DFT results

Task: estimate the DFT-r2SCAN result for tetragonal Al₂Sn(BO₃)₂F₂ (space group I4₁/amd) (600 K).
Answer: a-axis lattice thermal conductivity of a single 100 nm grain 1.9 W/(m·K), lattice thermal conductivity along the b axis within a single 100 nm grain 1.9 W/(m·K) and c-axis κ_ph within one 100 nm crystallite 1.6 W/(m·K)

Task: estimate the DFT-r2SCAN result for monoclinic neodymium phosphide NdP₅ (space group P2₁/m) (300 K).
Answer: a-axis lattice thermal conductivity of a single 100 nm grain 2.8 W/(m·K), lattice thermal conductivity along the b axis within a single 100 nm grain 4.9 W/(m·K) and c-axis κ_ph within one 100 nm crystallite 3.7 W/(m·K)

Q: What does DFT-r2SCAN give for hexagonal La2O2S (space group P-3m1) (at 300 K)?
A: The a-axis lattice thermal conductivity of a single 100 nm grain is 6.9 W/(m·K), the lattice thermal conductivity along the b axis within a single 100 nm grain is 6.9 W/(m·K) and the c-axis κ_ph within one 100 nm crystallite is 4.1 W/(m·K).

Q: What does DFT-r2SCAN give for rhombohedral Mg₂ZnTeO₆ (space group R3) (600 K)?
A: The a-axis lattice thermal conductivity of a single 100 nm grain is 2.7 W/(m·K), the lattice thermal conductivity along the b axis within a single 100 nm grain is 2.7 W/(m·K) and the c-axis κ_ph within one 100 nm crystallite is 2.4 W/(m·K).

Q: What does DFT-r2SCAN give for PrZnSbO (space group P4/nmm) (at 600 K)?
A: The a-axis lattice thermal conductivity of a single 100 nm grain is 1.9 W/(m·K), the lattice thermal conductivity along the b axis within a single 100 nm grain is 1.9 W/(m·K) and the c-axis κ_ph within one 100 nm crystallite is 0.65 W/(m·K).

Q: What does r2SCAN+rVV10 give for BiI2Br (space group C2/m) (at 300 K)?
A: The a-axis lattice thermal conductivity of a single 100 nm grain is 0.53 W/(m·K), the lattice thermal conductivity along the b axis within a single 100 nm grain is 0.46 W/(m·K) and the c-axis κ_ph within one 100 nm crystallite is 0.31 W/(m·K).

Task: estimate the DFT-r2SCAN result for orthorhombic europium hafnium sulfide EuHfS₃ (space group Pnma) (300 K).
Answer: a-axis lattice thermal conductivity of a single 100 nm grain 2.0 W/(m·K), lattice thermal conductivity along the b axis within a single 100 nm grain 1.7 W/(m·K) and c-axis κ_ph within one 100 nm crystallite 1.7 W/(m·K)

Task: estimate the r2SCAN+rVV10 result for Ba2YGaTe5 (space group Cmc21) (at 300 K).
Answer: a-axis lattice thermal conductivity of a single 100 nm grain 2.0 W/(m·K), lattice thermal conductivity along the b axis within a single 100 nm grain 0.43 W/(m·K) and c-axis κ_ph within one 100 nm crystallite 0.70 W/(m·K)